DFT results

Within r²SCAN+D3(BJ), bromine in I4/m is found to have a conventional cell volume (16 atoms) of 566.3 Å³.
zinc-blende ZnSe was studied in RPBE+D4+SOC, where its conventional cell volume equals 179.8 Å³, its number of atoms in the cell equals 8 and its volume per atom equals 22.47 Å³.
MgNiFe4O8 in F-43m was studied in PBEsol, where its conventional cell volume (56 atoms) equals 523.4 Å³.
Within r2SCAN, Ti7V2Sn2C7N in P3m1 is found to have a conventional cell volume of 218.7 Å³, a number of formula units Z of 1 and a volume per atom of 11.51 Å³.
Within r2SCAN, FeCoGa in P-3m1 is found to have a conventional cell volume of 71.76 Å³, a number of atoms in the cell of 6 and a volume per atom of 11.96 Å³.
V2Re2C in P-3m1 was studied in r2SCAN, where its conventional cell volume (5 atoms) equals 61.15 Å³ and its volume per atom equals 12.23 Å³.
Within HSE06, Mg5PbSSe5 in R3 is found to have a conventional cell volume (hexagonal axes, 36 atoms) of 983.8 Å³.
Within PBEsol, Ba3As2S8 in P-3m1 is found to have a conventional cell volume (13 atoms) of 336.4 Å³.
Ba2YBiO6 in C2/m was studied in r²SCANh, where its conventional cell volume (Z = 2) equals 314.4 Å³.
PdAlGe in Amm2 was studied in r2SCAN, where its conventional cell volume equals 293.8 Å³, its number of atoms in the cell equals 18 and its volume per atom equals 16.32 Å³.
Nb3WS8 in C2/m was studied in vdW-DF3-opt2, where its conventional cell volume equals 442.6 Å³ and its number of formula units Z equals 2.
Within r2SCAN, CaCdSi2P4 in I-4 is found to have a conventional cell volume of 350.1 Å³ and a number of atoms in the cell of 16.
Within PBEsol, CaZn2P2 in P-3m1 is found to have a conventional cell volume (5 atoms) of 92.35 Å³ and a volume per atom of 18.47 Å³.
Within HSE12s, YCoGe in P4/nmm is found to have a conventional cell volume (6 atoms) of 108.9 Å³.
Mn5Ru6Si in Immm was studied in r2SCAN, where its conventional cell volume (Z = 2) equals 316.6 Å³ and its volume per atom equals 13.19 Å³.
Na2FeIO6 in R3 was studied in r2SCAN, where its conventional cell volume (hexagonal axes, Z = 3) equals 370.2 Å³.